DFT results

formula	symmetry	theory	result
Ba1 Si2	P6/mmm, #191	PBE+D3	conventional cell volume (Z = 1) 73.64 Å³
Ir1 Mo1 Pt1 W1	Pmmm, #47	PET-OMat-S (machine-learned potential)	unit cell volume 60.93 Å³; number of atoms in the cell 4
Ca3 P4 Zn2	C2/m, #12	DFT-PBEsol	unit cell volume (18 atoms) 353.6 Å³; volume per atom 19.65 Å³
Hg2 Mg1 Te3	Imm2, #44	DFT (LDA)	conventional cell volume 398.5 Å³; number of formula units Z 2